Calculated properties

Ti8C5 (R-3m) was studied in r²SCAN, where its highest phonon energy equals 87 meV.